Si (Ia-3)
functional: r2SCAN
phonon contribution to the entropy (T = 50 K): 0.9 J/(mol K)
phonon contribution to the entropy (T = 100 K): 4.4 J/(mol K)
phonon contribution to the entropy (T = 200 K): 12.8 J/(mol K)
phonon contribution to the entropy (T = 298 K): 20.2 J/(mol K)
phonon contribution to the entropy (T = 600 K): 35.7 J/(mol K)
phonon contribution to the entropy (T = 1000 K): 48.1 J/(mol K)
experiment: Si (Fd-3m): standard entropy = 18.83 J/(mol K) (298.15 K)

orthorhombic Ba3Ti2O7 (#42)
functional: r2SCAN
phonon contribution to the entropy (T = 50 K): 20 J/(mol K)
phonon contribution to the entropy (T = 100 K): 74 J/(mol K)
phonon contribution to the entropy (T = 200 K): 187 J/(mol K)
phonon contribution to the entropy (T = 298 K): 277 J/(mol K)
phonon contribution to the entropy (T = 600 K): 466 J/(mol K)
phonon contribution to the entropy (T = 1000 K): 613 J/(mol K)

orthorhombic ZnSbF7 (#74)
functional: r2SCAN
phonon contribution to the entropy (T = 50 K): 35.1 J/(mol K)
phonon contribution to the entropy (T = 100 K): 86.4 J/(mol K)
phonon contribution to the entropy (T = 200 K): 175.5 J/(mol K)
phonon contribution to the entropy (T = 298 K): 243.0 J/(mol K)
phonon contribution to the entropy (T = 600 K): 383.4 J/(mol K)
phonon contribution to the entropy (T = 1000 K): 494.1 J/(mol K)

CuCr2S4 (Fd-3m)
functional: r2SCAN
phonon contribution to the entropy (T = 50 K): 9.8 J/(mol K)
phonon contribution to the entropy (T = 100 K): 43.4 J/(mol K)
phonon contribution to the entropy (T = 200 K): 119.0 J/(mol K)
phonon contribution to the entropy (T = 298 K): 177.1 J/(mol K)
phonon contribution to the entropy (T = 600 K): 291.9 J/(mol K)
phonon contribution to the entropy (T = 1000 K): 379.4 J/(mol K)

chalcopyrite AgGaTe2
functional: r²SCAN+rVV10
phonon contribution to the entropy (T = 50 K): 36.8 J/(mol K)
phonon contribution to the entropy (T = 100 K): 80.4 J/(mol K)
phonon contribution to the entropy (T = 200 K): 140.0 J/(mol K)
phonon contribution to the entropy (T = 298 K): 178.0 J/(mol K)
phonon contribution to the entropy (T = 600 K): 246.4 J/(mol K)
phonon contribution to the entropy (T = 1000 K): 297.2 J/(mol K)
experiment: standard entropy = 186.8 J/(mol K) (298 K, EMF)

tetragonal Zn2GeS4 (#121)
functional: r2SCAN
phonon contribution to the entropy (T = 50 K): 20.3 J/(mol K)
phonon contribution to the entropy (T = 100 K): 63.0 J/(mol K)
phonon contribution to the entropy (T = 200 K): 141.4 J/(mol K)
phonon contribution to the entropy (T = 298 K): 200.2 J/(mol K)
phonon contribution to the entropy (T = 600 K): 315.0 J/(mol K)
phonon contribution to the entropy (T = 1000 K): 402.5 J/(mol K)

Sr4PbO5 (I4)
functional: r2SCAN
phonon contribution to the entropy (T = 50 K): 32 J/(mol K)
phonon contribution to the entropy (T = 100 K): 96 J/(mol K)
phonon contribution to the entropy (T = 200 K): 214 J/(mol K)
phonon contribution to the entropy (T = 298 K): 300 J/(mol K)
phonon contribution to the entropy (T = 600 K): 465 J/(mol K)
phonon contribution to the entropy (T = 1000 K): 590 J/(mol K)

tetragonal InCrSbO6 (#102)
functional: r²SCAN+U
phonon contribution to the entropy (T = 50 K): 7.2 J/(mol K)
phonon contribution to the entropy (T = 100 K): 31.5 J/(mol K)
phonon contribution to the entropy (T = 200 K): 95.4 J/(mol K)
phonon contribution to the entropy (T = 298 K): 154.8 J/(mol K)
phonon contribution to the entropy (T = 600 K): 287.1 J/(mol K)
phonon contribution to the entropy (T = 1000 K): 396.0 J/(mol K)

orthorhombic NH4Al(CO3)(OH)2 (#62)
functional: r²SCAN+rVV10
phonon contribution to the entropy (T = 50 K): 7 J/(mol K)
phonon contribution to the entropy (T = 100 K): 29 J/(mol K)
phonon contribution to the entropy (T = 200 K): 85 J/(mol K)
phonon contribution to the entropy (T = 298 K): 139 J/(mol K)
phonon contribution to the entropy (T = 600 K): 276 J/(mol K)
phonon contribution to the entropy (T = 1000 K): 406 J/(mol K)

orthorhombic BaTa2O6 (#55)
functional: r2SCAN
phonon contribution to the entropy (T = 50 K): 19.8 J/(mol K)
phonon contribution to the entropy (T = 100 K): 59.4 J/(mol K)
phonon contribution to the entropy (T = 200 K): 136.8 J/(mol K)
phonon contribution to the entropy (T = 298 K): 199.8 J/(mol K)
phonon contribution to the entropy (T = 600 K): 335.7 J/(mol K)
phonon contribution to the entropy (T = 1000 K): 444.6 J/(mol K)

cubic Cs2NiFe(CN)6 (#225)
functional: r2SCAN
phonon contribution to the entropy (T = 50 K): 59 J/(mol K)
phonon contribution to the entropy (T = 100 K): 134 J/(mol K)
phonon contribution to the entropy (T = 200 K): 264 J/(mol K)
phonon contribution to the entropy (T = 298 K): 368 J/(mol K)
phonon contribution to the entropy (T = 600 K): 587 J/(mol K)
phonon contribution to the entropy (T = 1000 K): 766 J/(mol K)

Cr3Si-type Mo3Sn
functional: r2SCAN
phonon contribution to the entropy (T = 50 K): 7.2 J/(mol K)
phonon contribution to the entropy (T = 100 K): 34.0 J/(mol K)
phonon contribution to the entropy (T = 200 K): 85.2 J/(mol K)
phonon contribution to the entropy (T = 298 K): 121.2 J/(mol K)
phonon contribution to the entropy (T = 600 K): 188.8 J/(mol K)
phonon contribution to the entropy (T = 1000 K): 239.2 J/(mol K)